Computed values

Crystal; Space group; Method; Result
Ag2HgGeO4; Fmm2; DFT (r2SCAN); "nearest neighbours (Ge–O) 1.75 Å; nearest neighbours (Hg–O) 2.15 Å; nearest neighbours (Ag–O) 2.32 Å"
FeRhPt2; P4/mmm; DFT (r2SCAN); "field gradient Vzz (Fe) 1.39 ×10²¹ V/m²; field gradient's asymmetry (Fe) 0.00; field gradient's asymmetry (Rh) 0.00"